Calculations on ScNiPt2 (space group #123) with r2SCAN meta-GGA yield a shear modulus of 97.5 GPa, a Young's modulus of 251 GPa, a Poisson ratio of 0.29, a density of 13.9 g/cm³, a hydrostatic bulk modulus of 198 GPa and a universal anisotropy index of 0.33.

Calculations on Ti3Ni3N (space group #227) with r2SCAN meta-GGA yield a shear modulus of 111 GPa, a Young's modulus of 283 GPa, a Poisson ratio of 0.28, a density of 6.74 g/cm³, a hydrostatic bulk modulus of 216 GPa and a universal anisotropy index of 0.10.

With r2SCAN+rVV10, we obtain for Na6Hf2O7 (space group #15) a shear modulus of 62 GPa and a Young's modulus of 152 GPa.

With r2SCAN+rVV10, we obtain for Ba2MnZrS5 (space group #36) a shear modulus of 26.1 GPa, a Young's modulus of 66.5 GPa, a Poisson ratio of 0.28, a density of 4.29 g/cm³, a hydrostatic bulk modulus of 48.9 GPa and a universal anisotropy index of 0.49.

With r2SCAN meta-GGA, we obtain for TiPt2Zn3 (space group #12) a shear modulus of 60.0 GPa, a Young's modulus of 161 GPa, a Poisson ratio of 0.34, a density of 12.1 g/cm³, a hydrostatic bulk modulus of 165 GPa and a universal anisotropy index of 0.65.

Calculations on Sc3AsSe2 (space group #12) with r2SCAN meta-GGA yield a shear modulus of 53.3 GPa, a Young's modulus of 133 GPa, a Poisson ratio of 0.24, a density of 4.97 g/cm³, a hydrostatic bulk modulus of 86.2 GPa and a universal anisotropy index of 0.68.

With r2SCAN meta-GGA, we obtain for Mg3RhPd2Ga3 (space group P-62m) a shear modulus of 37.8 GPa, a Young's modulus of 101 GPa, a Poisson ratio of 0.33, a density of 6.88 g/cm³, a hydrostatic bulk modulus of 96.0 GPa and a universal anisotropy index of 0.89.

Calculations on BaRh3Ga2 (space group #191) with r2SCAN meta-GGA yield a shear modulus of 61.6 GPa, a Young's modulus of 159 GPa, a Poisson ratio of 0.29, a density of 8.85 g/cm³, a hydrostatic bulk modulus of 125 GPa and a universal anisotropy index of 0.18.

With r2SCAN meta-GGA, we obtain for In2AlF9 (space group P321) a shear modulus of 40 GPa and a Young's modulus of 98 GPa.

Calculations on C8H16Au2N8Zn (space group #12) with r2SCAN+rVV10 yield a shear modulus of 5.0 GPa, a Young's modulus of 13.6 GPa, a Poisson ratio of 0.35, a density of 3.18 g/cm³, a hydrostatic bulk modulus of 12.8 GPa and a universal anisotropy index of 9.8.

With r2SCAN+U, we obtain for NaTaMoO6 (space group P1) a shear modulus of 48 GPa and a Young's modulus of 123 GPa.

Calculations on ScGa3S6 (space group #148) with r2SCAN meta-GGA yield a shear modulus of 38 GPa and a Young's modulus of 97 GPa.

Calculations on ScTi2Ir3 (space group #12) with GGA-PBEsol yield a shear modulus of 84 GPa and a Young's modulus of 224 GPa.

With r2SCAN+rVV10, we obtain for rock salt yttrium bismuthide a shear modulus of 37.3 GPa, a Young's modulus of 92.9 GPa, a Poisson ratio of 0.24, a density of 7.94 g/cm³, a hydrostatic bulk modulus of 60.5 GPa and a universal anisotropy index of 1.1.

With r2SCAN+rVV10, we obtain for PtRhTe3 (space group #166) a shear modulus of 23.9 GPa, a Young's modulus of 63.7 GPa, a Poisson ratio of 0.33, a density of 9.60 g/cm³, a hydrostatic bulk modulus of 57.8 GPa and a universal anisotropy index of 1.4.

With r2SCAN meta-GGA, we obtain for ordered Hf0.75Zr0.25As (space group #156) a shear modulus of 71.7 GPa, a Young's modulus of 182 GPa, a Poisson ratio of 0.27, a density of 9.64 g/cm³, a hydrostatic bulk modulus of 132 GPa and a universal anisotropy index of 1.0.

Calculations on MgFeGe2O6 (space group #15) with r2SCAN+U yield a shear modulus of 63 GPa and a Young's modulus of 161 GPa.

Calculations on NiCuAl (space group #63) with r2SCAN meta-GGA yield a shear modulus of 64.9 GPa, a Young's modulus of 173 GPa, a Poisson ratio of 0.33, a density of 7.07 g/cm³, a hydrostatic bulk modulus of 170 GPa and a universal anisotropy index of 5.1.

Calculations on Y2Pd6B (space group #166) with r2SCAN meta-GGA yield a shear modulus of 40.7 GPa, a Young's modulus of 112 GPa, a Poisson ratio of 0.37, a density of 9.43 g/cm³, a hydrostatic bulk modulus of 146 GPa and a universal anisotropy index of 0.62.

Calculations on La2Ru2Ga2C (space group C2/m) with r2SCAN meta-GGA yield a shear modulus of 39.1 GPa, a Young's modulus of 101 GPa, a Poisson ratio of 0.29, a density of 7.49 g/cm³, a hydrostatic bulk modulus of 74.2 GPa and a universal anisotropy index of 0.98.

With r2SCAN meta-GGA, we obtain for Ti2Ta3Al3 (space group #47) a shear modulus of 66.3 GPa, a Young's modulus of 173 GPa, a Poisson ratio of 0.31, a density of 8.94 g/cm³, a hydrostatic bulk modulus of 150 GPa and a universal anisotropy index of 3.0.

With r2SCAN meta-GGA, we obtain for Y3Ag4SnS8 (space group #166) a shear modulus of 20.5 GPa, a Young's modulus of 56.0 GPa, a Poisson ratio of 0.37, a density of 5.25 g/cm³, a hydrostatic bulk modulus of 68.8 GPa and a universal anisotropy index of 1.8.

Calculations on Y3ScO6 (space group Cmc21) with r2SCAN meta-GGA yield a shear modulus of 63.9 GPa, a Young's modulus of 168 GPa, a Poisson ratio of 0.31, a density of 5.02 g/cm³, a hydrostatic bulk modulus of 147 GPa and a universal anisotropy index of 1.1.

Calculations on Mo3CoB3 (space group Cmcm) with r2SCAN meta-GGA yield a shear modulus of 208 GPa and a Young's modulus of 516 GPa.

Calculations on MnPd5Al2 (space group I4/mmm) with r2SCAN meta-GGA yield a shear modulus of 59.1 GPa, a Young's modulus of 158 GPa, a Poisson ratio of 0.34, a density of 9.16 g/cm³, a hydrostatic bulk modulus of 160 GPa and a universal anisotropy index of 1.1.

With r2SCAN meta-GGA, we obtain for TaPd2Pt8 (space group #12) a shear modulus of 80.6 GPa, a Young's modulus of 218 GPa, a Poisson ratio of 0.35, a density of 19.2 g/cm³, a hydrostatic bulk modulus of 250 GPa and a universal anisotropy index of 0.57.

Calculations on ZnNiPdO4 (space group #74) with r2SCAN+U yield a shear modulus of 61.5 GPa, a Young's modulus of 165 GPa, a Poisson ratio of 0.34, a density of 6.48 g/cm³, a hydrostatic bulk modulus of 175 GPa and a universal anisotropy index of 0.40.

Calculations on RuZn15 (space group #187) with r2SCAN meta-GGA yield a shear modulus of 43.4 GPa, a Young's modulus of 115 GPa, a Poisson ratio of 0.32, a density of 8.08 g/cm³, a hydrostatic bulk modulus of 108 GPa and a universal anisotropy index of 0.01.

Calculations on MgNi2Sn (space group #225) with r2SCAN meta-GGA yield a shear modulus of 55 GPa and a Young's modulus of 144 GPa.

With r2SCAN+rVV10, we obtain for dysprosium bismuthide (space group #225) a shear modulus of 39 GPa and a Young's modulus of 96 GPa.

Calculations on La2Mg2Co (space group #123) with r2SCAN meta-GGA yield a shear modulus of 21.5 GPa, a Young's modulus of 55.3 GPa, a Poisson ratio of 0.28, a density of 4.55 g/cm³, a hydrostatic bulk modulus of 42.6 GPa and a universal anisotropy index of 0.31.

With r2SCAN meta-GGA, we obtain for CaAu2Ga2 (space group I4/mmm) a shear modulus of 17.0 GPa, a Young's modulus of 47.6 GPa, a Poisson ratio of 0.40, a density of 9.30 g/cm³, a hydrostatic bulk modulus of 78.1 GPa and a universal anisotropy index of 0.82.